Calculated properties

trigonal CaPd(PO4)2 (P-3, No. 147) by r2SCAN -> main component Vzz of the EFG tensor at Ca 0.63 ×10²¹ V/m², Ca-site field-gradient asymmetry parameter 0.00, magnitude of the Ca quadrupole coupling constant 0.624 MHz, maximum calcium nuclear quadrupole resonance (NQR) frequency 0.134 MHz, main component Vzz of the EFG tensor at P -2.56 ×10²¹ V/m², P-site field-gradient asymmetry parameter 0.00
C10H15NO2 (P-1) by r2SCAN+rVV10 -> main component Vzz of the EFG tensor at N 6.32 ×10²¹ V/m², N-site field-gradient asymmetry parameter 0.86, magnitude of the N quadrupole coupling constant 3.12 MHz, maximum nitrogen nuclear quadrupole resonance (NQR) frequency 3.01 MHz
rhombohedral YCo2Cu (R3m, No. 160) by r2SCAN -> main component Vzz of the EFG tensor at Y -8.83 ×10²¹ V/m², Y-site field-gradient asymmetry parameter 0.00, main component Vzz of the EFG tensor at Cu 4.11 ×10²¹ V/m², Cu-site field-gradient asymmetry parameter 0.00, magnitude of the Cu quadrupole coupling constant 21.9 MHz, maximum copper nuclear quadrupole resonance (NQR) frequency 10.9 MHz
hexagonal MgPtZn4 (P6/mmm, No. 191) by r2SCAN -> main component Vzz of the EFG tensor at Mg -2.00 ×10²¹ V/m², Mg-site field-gradient asymmetry parameter 0.03, magnitude of the Mg quadrupole coupling constant 9.60 MHz, maximum magnesium nuclear quadrupole resonance (NQR) frequency 2.88 MHz, main component Vzz of the EFG tensor at Zn 2.80 ×10²¹ V/m², Zn-site field-gradient asymmetry parameter 0.07
monoclinic BaAg2SiTe2Se2 (C2, No. 5) by r2SCAN+rVV10 -> main component Vzz of the EFG tensor at Si 0.72 ×10²¹ V/m², Si-site field-gradient asymmetry parameter 0.60, main component Vzz of the EFG tensor at Te 38.4 ×10²¹ V/m², Te-site field-gradient asymmetry parameter 0.79, main component Vzz of the EFG tensor at Se 24.5 ×10²¹ V/m², Se-site field-gradient asymmetry parameter 0.66
tetragonal Sr2Au3SnGe4 (P-4m2, No. 115) by r2SCAN -> main component Vzz of the EFG tensor at Sr 2.39 ×10²¹ V/m², Sr-site field-gradient asymmetry parameter 0.48, magnitude of the Sr quadrupole coupling constant 17.6 MHz, maximum strontium nuclear quadrupole resonance (NQR) frequency 2.88 MHz, main component Vzz of the EFG tensor at Sn -18.4 ×10²¹ V/m², Sn-site field-gradient asymmetry parameter 0.00
cubic Ba3SrMg (Pm-3m, No. 221) by r2SCAN -> main component Vzz of the EFG tensor at Sr -2.73 ×10²¹ V/m², Sr-site field-gradient asymmetry parameter 0.00, magnitude of the Sr quadrupole coupling constant 20.1 MHz, maximum strontium nuclear quadrupole resonance (NQR) frequency 3.36 MHz, main component Vzz of the EFG tensor at Mg -0.93 ×10²¹ V/m², Mg-site field-gradient asymmetry parameter 0.16
orthorhombic LaPd5As2 (Immm, No. 71) by r2SCAN -> main component Vzz of the EFG tensor at La -4.72 ×10²¹ V/m², La-site field-gradient asymmetry parameter 0.11, magnitude of the La quadrupole coupling constant 23.5 MHz, maximum lanthanum nuclear quadrupole resonance (NQR) frequency 5.04 MHz, main component Vzz of the EFG tensor at As -7.00 ×10²¹ V/m², As-site field-gradient asymmetry parameter 0.88
tetragonal Ca2Ni3RuSi4 (P-4m2, No. 115) by r2SCAN -> main component Vzz of the EFG tensor at Ca 0.48 ×10²¹ V/m², Ca-site field-gradient asymmetry parameter 0.54, magnitude of the Ca quadrupole coupling constant 0.472 MHz, maximum calcium nuclear quadrupole resonance (NQR) frequency 0.098 MHz, main component Vzz of the EFG tensor at Ru 2.79 ×10²¹ V/m², Ru-site field-gradient asymmetry parameter 0.00
BaGa2GeS6 (C2/c) by r2SCAN+rVV10 -> main component Vzz of the EFG tensor at Ba -6.79 ×10²¹ V/m², Ba-site field-gradient asymmetry parameter 0.96, magnitude of the Ba quadrupole coupling constant 38.8 MHz, maximum barium nuclear quadrupole resonance (NQR) frequency 22.1 MHz, main component Vzz of the EFG tensor at Ga -4.51 ×10²¹ V/m², Ga-site field-gradient asymmetry parameter 0.63
cubic Y4AsS3 (Pm-3m, No. 221) by r2SCAN -> main component Vzz of the EFG tensor at As 0.00 ×10²¹ V/m², main component Vzz of the EFG tensor at S 0.62 ×10²¹ V/m², S-site field-gradient asymmetry parameter 0.00, magnitude of the S quadrupole coupling constant 1.03 MHz, maximum sulfur nuclear quadrupole resonance (NQR) frequency 0.517 MHz
NpFe4P12 (Im-3) by r2SCAN -> main component Vzz of the EFG tensor at Np 0.00 ×10²¹ V/m², main component Vzz of the EFG tensor at Fe 2.17 ×10²¹ V/m², Fe-site field-gradient asymmetry parameter 0.00, main component Vzz of the EFG tensor at P -6.06 ×10²¹ V/m², P-site field-gradient asymmetry parameter 0.47
arsenopyrite-type RuSbS by r2SCAN -> main component Vzz of the EFG tensor at Ru -7.47 ×10²¹ V/m², Ru-site field-gradient asymmetry parameter 0.08, magnitude of the Ru quadrupole coupling constant 83.1 MHz, maximum ruthenium nuclear quadrupole resonance (NQR) frequency 24.9 MHz, main component Vzz of the EFG tensor at Sb 38.5 ×10²¹ V/m², Sb-site field-gradient asymmetry parameter 0.16
tetragonal GdAcV2O8 (I-4m2, No. 119) by r2SCAN -> main component Vzz of the EFG tensor at Gd -1.84 ×10²¹ V/m², Gd-site field-gradient asymmetry parameter 0.00, magnitude of the Gd quadrupole coupling constant 56.7 MHz, maximum gadolinium nuclear quadrupole resonance (NQR) frequency 28.3 MHz, main component Vzz of the EFG tensor at Ac 6.37 ×10²¹ V/m², Ac-site field-gradient asymmetry parameter 0.00
MgCoBr4 (C2/m) by r2SCAN+U+rVV10 -> main component Vzz of the EFG tensor at Mg 0.146 ×10²¹ V/m², Mg-site field-gradient asymmetry parameter 0.60, magnitude of the Mg quadrupole coupling constant 0.704 MHz, maximum magnesium nuclear quadrupole resonance (NQR) frequency 0.199 MHz, main component Vzz of the EFG tensor at Co 8.29 ×10²¹ V/m², Co-site field-gradient asymmetry parameter 0.08
tavorite LiFe(SO4)F (P-1, No. 2) by r2SCAN+U -> main component Vzz of the EFG tensor at Li -0.133 ×10²¹ V/m², Li-site field-gradient asymmetry parameter 0.49, magnitude of the Li quadrupole coupling constant 0.128 MHz, maximum lithium nuclear quadrupole resonance (NQR) frequency 0.067 MHz, main component Vzz of the EFG tensor at S -1.18 ×10²¹ V/m², S-site field-gradient asymmetry parameter 0.16
monoclinic Ni3Sb2Se2 (C2/m, No. 12) by r2SCAN -> main component Vzz of the EFG tensor at Sb 13.0 ×10²¹ V/m², Sb-site field-gradient asymmetry parameter 0.56, magnitude of the Sb quadrupole coupling constant 171 MHz, maximum antimony nuclear quadrupole resonance (NQR) frequency 48.6 MHz, main component Vzz of the EFG tensor at Se 14.7 ×10²¹ V/m², Se-site field-gradient asymmetry parameter 0.62
monoclinic HfZrS6 (Pm, No. 6) by r2SCAN+rVV10 -> main component Vzz of the EFG tensor at Hf -3.08 ×10²¹ V/m², Hf-site field-gradient asymmetry parameter 0.20, magnitude of the Hf quadrupole coupling constant 251 MHz, maximum hafnium nuclear quadrupole resonance (NQR) frequency 53.6 MHz, main component Vzz of the EFG tensor at Zr 0.81 ×10²¹ V/m², Zr-site field-gradient asymmetry parameter 0.39
monoclinic RbNbNiS3 (P21/m, No. 11) by r2SCAN -> main component Vzz of the EFG tensor at Rb -5.63 ×10²¹ V/m², Rb-site field-gradient asymmetry parameter 0.54, magnitude of the Rb quadrupole coupling constant 18.2 MHz, maximum rubidium nuclear quadrupole resonance (NQR) frequency 9.51 MHz, main component Vzz of the EFG tensor at Ni 2.22 ×10²¹ V/m², Ni-site field-gradient asymmetry parameter 0.53
tetragonal Na3NpF8 (I4/mmm, No. 139) by r2SCAN+U -> main component Vzz of the EFG tensor at F 6.62 ×10²¹ V/m², F-site field-gradient asymmetry parameter 0.24
monoclinic GdAt2Cl (C2/m, No. 12) by r2SCAN+rVV10 -> main component Vzz of the EFG tensor at Cl -3.65 ×10²¹ V/m², Cl-site field-gradient asymmetry parameter 0.56, magnitude of the Cl quadrupole coupling constant 7.21 MHz, maximum chlorine nuclear quadrupole resonance (NQR) frequency 3.79 MHz
cubic RuTeSe (P213, No. 198) by r2SCAN -> main component Vzz of the EFG tensor at Ru -5.14 ×10²¹ V/m², Ru-site field-gradient asymmetry parameter 0.00, magnitude of the Ru quadrupole coupling constant 57.2 MHz, maximum ruthenium nuclear quadrupole resonance (NQR) frequency 17.2 MHz, main component Vzz of the EFG tensor at Te 47.3 ×10²¹ V/m², Te-site field-gradient asymmetry parameter 0.00
La4CoRu (P21/c) by r2SCAN -> main component Vzz of the EFG tensor at Co -3.94 ×10²¹ V/m², Co-site field-gradient asymmetry parameter 0.62, magnitude of the Co quadrupole coupling constant 40.0 MHz, maximum cobalt nuclear quadrupole resonance (NQR) frequency 8.22 MHz, main component Vzz of the EFG tensor at Ru -3.76 ×10²¹ V/m², Ru-site field-gradient asymmetry parameter 0.73
orthorhombic AuTaS3 (Pnma, No. 62) by r2SCAN -> main component Vzz of the EFG tensor at Ta -21.8 ×10²¹ V/m², magnitude of the Ta quadrupole coupling constant 1671 MHz, maximum tantalum nuclear quadrupole resonance (NQR) frequency 356 MHz
KAgZnS2 (Cmme) by r2SCAN+rVV10 -> main component Vzz of the EFG tensor at K -0.65 ×10²¹ V/m², K-site field-gradient asymmetry parameter 0.45, magnitude of the K quadrupole coupling constant 0.945 MHz, maximum potassium nuclear quadrupole resonance (NQR) frequency 0.488 MHz, main component Vzz of the EFG tensor at Ag -22.2 ×10²¹ V/m², Ag-site field-gradient asymmetry parameter 0.42
SrCu2(SeO3)2Cl2 (P21) by r2SCAN+U -> main component Vzz of the EFG tensor at Sr -4.57 ×10²¹ V/m², Sr-site field-gradient asymmetry parameter 0.29, magnitude of the Sr quadrupole coupling constant 33.7 MHz, maximum strontium nuclear quadrupole resonance (NQR) frequency 5.58 MHz
orthorhombic Bi2CuSbSe5 (Cmc21, No. 36) by r2SCAN+rVV10 -> main component Vzz of the EFG tensor at Cu -2.06 ×10²¹ V/m², Cu-site field-gradient asymmetry parameter 0.45, magnitude of the Cu quadrupole coupling constant 11.0 MHz, maximum copper nuclear quadrupole resonance (NQR) frequency 5.67 MHz, main component Vzz of the EFG tensor at Sb -9.86 ×10²¹ V/m², Sb-site field-gradient asymmetry parameter 0.08
tetragonal CoRuRh2 (P4/mmm, No. 123) by r2SCAN -> main component Vzz of the EFG tensor at Co 2.76 ×10²¹ V/m², Co-site field-gradient asymmetry parameter 0.00, magnitude of the Co quadrupole coupling constant 28.0 MHz, maximum cobalt nuclear quadrupole resonance (NQR) frequency 6.00 MHz, main component Vzz of the EFG tensor at Ru -1.92 ×10²¹ V/m², Ru-site field-gradient asymmetry parameter 0.00
monoclinic CrSn(PO4)2 (P21/m, No. 11) by r2SCAN+U -> main component Vzz of the EFG tensor at Cr 5.42 ×10²¹ V/m², Cr-site field-gradient asymmetry parameter 0.08, magnitude of the Cr quadrupole coupling constant 19.7 MHz, maximum chromium nuclear quadrupole resonance (NQR) frequency 9.84 MHz, main component Vzz of the EFG tensor at Sn 9.91 ×10²¹ V/m², Sn-site field-gradient asymmetry parameter 0.67
rhombohedral Li2MgMnF6 (R3, No. 146) by r2SCAN+U -> main component Vzz of the EFG tensor at Mg 0.19 ×10²¹ V/m², Mg-site field-gradient asymmetry parameter 0.00, magnitude of the Mg quadrupole coupling constant 0.913 MHz, maximum magnesium nuclear quadrupole resonance (NQR) frequency 0.274 MHz, main component Vzz of the EFG tensor at Mn 1.11 ×10²¹ V/m², Mn-site field-gradient asymmetry parameter 0.00
CaCdF4 (P4/mmm) by r2SCAN -> main component Vzz of the EFG tensor at F -2.29 ×10²¹ V/m², F-site field-gradient asymmetry parameter 0.92
tetragonal RbNa3SnO4 (I41/a, No. 88) by r2SCAN -> main component Vzz of the EFG tensor at Rb -3.97 ×10²¹ V/m², Rb-site field-gradient asymmetry parameter 0.92, magnitude of the Rb quadrupole coupling constant 12.8 MHz, maximum rubidium nuclear quadrupole resonance (NQR) frequency 7.25 MHz, main component Vzz of the EFG tensor at Sn 3.92 ×10²¹ V/m², Sn-site field-gradient asymmetry parameter 0.67